DFT results

When hexagonal ScAgGa (space group P-62m, No. 189) is calculated with PET-OMat-S (machine-learned potential), the conventional cell volume (9 atoms) is 168.6 Å³.
When triclinic Mg4VN4 (space group P-1, No. 2) is calculated with DFT (r2SCAN), the cell volume V is 207.7 Å³ and the number of atoms in the cell is 18.
When NaNdS2 (space group R-3m) is calculated with DFT (PBE), the conventional cell volume (hexagonal axes, Z = 3) is 293.8 Å³.
When Ce5Cm3N8 (space group R-3m) is calculated with DFT (r2SCAN), the unit cell volume (hexagonal axes) is 779.0 Å³ and the number of atoms in the cell is 48.
We ran hybrid DFT (HSE06) on monoclinic LaAu2Sn2 (space group P2_1/m, No. 11) and found that its unit cell volume is 244.0 Å³ and its number of atoms in the cell is 10.
When Cd3Hg5Be2S2Te8 (space group Pm) is calculated with DFT (r2SCAN), the unit cell volume is 615.8 Å³ and the number of atoms in the cell is 20.
We ran PBE+U on triclinic Sr2Co2Zn5F18 (space group P-1, No. 2) and found that its unit cell volume (27 atoms) is 352.4 Å³.
We ran r²SCAN+rVV10 on tetragonal Cs4SBr2 (space group I4_1/amd, No. 141) and found that its unit cell volume (Z = 4) is 1282 Å³.
We ran r²SCAN+rVV10 on AgGaCl4 (space group I-4) and found that its volume of the conventional unit cell (Z = 2) is 320.9 Å³ and its volume per atom is 26.74 Å³.
When tetragonal TiMoC2 (space group P4/mmm, No. 123) is calculated with DFT (PBEsol), the volume of the conventional unit cell is 39.86 Å³ and the number of formula units Z is 1.
When HfTaSe4 (space group P2/m) is calculated with PBE+D3(BJ), the unit cell volume is 134.1 Å³ and the number of atoms in the cell is 6.
When monoclinic Ga8O5(BO4)(BO3)3 (space group Cm, No. 8) is calculated with r²SCANh, the unit cell volume is 672.6 Å³ and the number of formula units Z is 2.
We ran PET-OMAD-S (machine-learned potential) on LuF3 (space group Pm-3m) and found that its volume of the unit cell (Z = 1) is 79.69 Å³.
When trigonal CoIr3Ni2Si3 (space group P3m1, No. 156) is calculated with DFT (PBEsol), the unit cell volume (Z = 1) is 121.1 Å³ and the volume per atom is 13.46 Å³.
When orthorhombic RbMnCrF6 (space group Imma, No. 74) is calculated with PBE+U, the conventional cell volume is 606.6 Å³, the number of atoms in the cell is 36 and the volume per atom is 16.85 Å³.
We ran DFT (r2SCAN) on rhombohedral KNdO2 (space group R-3m, No. 166) and found that its unit cell volume (hexagonal axes) is 209.8 Å³ and its number of formula units Z is 3.